First-principles data

In the lab, (Pt(NH3)4)Cl2 (phase not stated) shows a formation enthalpy of -728 kJ/mol, or -0.3971 eV/atom (298.15 K). Calculations on PtN$_{4}$H$_{12}$Cl$_{2}$ (#139) with r²SCAN+rVV10 yield a formation energy relative to the convex hull of 7 meV per atom, an E$_{coh}$ of 3.49 eV per atom, a ρ of 2.64 g cm⁻³ and a SOC-corrected formation energy of -0.542 eV per atom.
With r²SCAN+rVV10, we obtain for C$_{26}$H$_{32}$N$_{2}$ (#2) a formation energy relative to the convex hull of 129 meV per atom, an E$_{coh}$ of 4.81 eV per atom and a ρ of 1.26 g cm⁻³.
Experiment gives PbO (phase not stated) a cohesive energy of 662 kJ/mol (heats of formation) and a density of 9.6 g/cm³. Experiment gives PbO (α, tetragonal, P4/nmm) a formation enthalpy of -219 kJ/mol. Calculations on PbO (#63) with r²SCAN+rVV10 yield a formation energy relative to the convex hull of 53 meV per atom, an E$_{coh}$ of 4.19 eV per atom, a ρ of 9.70 g cm⁻³ and a SOC-corrected formation energy of -1.095 eV per atom.
With r2SCAN, we obtain for Ca6CoN5 (P63/mcm) a formation energy relative to the convex hull of 0.0 meV per atom, an E$_{coh}$ of 4.34 eV per atom and a ρ of 3.02 g cm⁻³.
Calculations on RbNaMgTe2 (I-4m2) with r²SCAN+rVV10 yield a formation energy relative to the convex hull of 44 meV per atom, an E$_{coh}$ of 2.89 eV per atom, a ρ of 3.76 g cm⁻³ and a SOC-corrected formation energy of -1.123 eV per atom.
Calculations on Hf$_{3}$Yb$_{4}$O$_{12}$ (#2) with r2SCAN yield a formation energy relative to the convex hull of 0.0 meV per atom, an E$_{coh}$ of 6.88 eV per atom, a ρ of 9.76 g cm⁻³ and a SOC-corrected formation energy of -3.677 eV per atom.
Calculations on RbNaNpBr6 (P-31c) with r²SCAN+U yield a formation energy relative to the convex hull of 6 meV per atom and a ρ of 3.83 g cm⁻³.
Calculations on V$_{4}$Sr$_{7}$Te$_{12}$O$_{41}$ (#2) with r2SCAN yield a formation energy relative to the convex hull of 0.0 meV per atom, an E$_{coh}$ of 4.73 eV per atom, a ρ of 4.88 g cm⁻³ and a SOC-corrected formation energy of -1.989 eV per atom.
With r²SCAN+rVV10, we obtain for GeSi$_{2}$Se$_{6}$ (#15) a formation energy relative to the convex hull of 54 meV per atom, an E$_{coh}$ of 3.70 eV per atom and a ρ of 4.28 g cm⁻³.
When TlRbF4 (Pca21) is measured, the density is 5.77 g/cm³ (measured density). Calculations on TlRbF$_{4}$ (#57) with r2SCAN yield a formation energy relative to the convex hull of 0.0 meV per atom, an E$_{coh}$ of 3.46 eV per atom, a ρ of 5.58 g cm⁻³ and a SOC-corrected formation energy of -2.377 eV per atom.
With r²SCAN+U, we obtain for V$_{3}$NbCs$_{2}$F$_{12}$ (#166) a formation energy relative to the convex hull of 37 meV per atom and a ρ of 4.05 g cm⁻³.
With r2SCAN, we obtain for Ga$_{2}$In$_{6}$PdO$_{8}$ (#225) a formation energy relative to the convex hull of 0.0 meV per atom, an E$_{coh}$ of 4.39 eV per atom and a ρ of 7.04 g cm⁻³.
With r²SCAN+rVV10, we obtain for C$_{2}$H$_{4}$N$_{8}$O$_{2}$Zn (#15) a formation energy relative to the convex hull of 230 meV per atom, an E$_{coh}$ of 4.40 eV per atom and a ρ of 2.39 g cm⁻³.
Calculations on AuK$_{5}$O$_{2}$I$_{2}$ (#55) with r²SCAN+rVV10 yield a formation energy relative to the convex hull of 0.0 meV per atom, an E$_{coh}$ of 3.13 eV per atom, a ρ of 4.15 g cm⁻³ and a SOC-corrected formation energy of -1.415 eV per atom.
Calculations on La$_{2}$H$_{2}$TeS (#164) with r2SCAN yield a formation energy relative to the convex hull of 15 meV per atom, an E$_{coh}$ of 4.61 eV per atom, a ρ of 5.93 g cm⁻³ and a SOC-corrected formation energy of -1.653 eV per atom.
Calculations on TiGaNa$_{2}$Cl$_{6}$ (#1) with r²SCAN+U+rVV10 yield a formation energy relative to the convex hull of 72 meV per atom and a ρ of 2.51 g cm⁻³.
As measured, MoZnO4 (P-1) has a density of 4.34 g/cm³. With r2SCAN, we obtain for MoZnO$_{4}$ (#13) a formation energy relative to the convex hull of 0.0 meV per atom, an E$_{coh}$ of 5.06 eV per atom and a ρ of 5.72 g cm⁻³.
With r2SCAN, we obtain for La$_{2}$BaGeN$_{4}$ (#63) a formation energy relative to the convex hull of 51 meV per atom, an E$_{coh}$ of 5.17 eV per atom and a ρ of 6.34 g cm⁻³.
Calculations on MoLa$_{2}$CaO$_{6}$ (#14) with r²SCAN+U yield a formation energy relative to the convex hull of 1 meV per atom and a ρ of 6.03 g cm⁻³.
With r²SCAN+rVV10, we obtain for C$_{32}$H$_{22}$CuN$_{8}$O$_{4}$S$_{4}$ (#1) a formation energy relative to the convex hull of 365 meV per atom, an E$_{coh}$ of 5.08 eV per atom and a ρ of 1.65 g cm⁻³.
With r2SCAN, we obtain for Y$_{2}$SeF$_{4}$ (#166) a formation energy relative to the convex hull of 22 meV per atom, an E$_{coh}$ of 5.96 eV per atom and a ρ of 5.52 g cm⁻³.
Calculations on NpEu$_{2}$SrO$_{6}$ (#12) with r²SCAN+U (remark: One compound that might be among its lowest competing phases, Eu4Np3O12 (structure by analogy, space group P1, with 19 atoms in its primitive cell), went uncalculated, so the energy above the hull may be too low) yield a formation energy relative to the convex hull of 96 meV per atom.
With r²SCAN+U, we obtain for MoCa$_{2}$NaF$_{8}$ (#65) a formation energy relative to the convex hull of 40 meV per atom and a ρ of 3.23 g cm⁻³.
With r²SCAN+rVV10, we obtain for AuLa$_{3}$SiSe$_{7}$ (#173) a formation energy relative to the convex hull of 0.0 meV per atom, an E$_{coh}$ of 5.03 eV per atom, a ρ of 6.44 g cm⁻³ and a SOC-corrected formation energy of -1.674 eV per atom.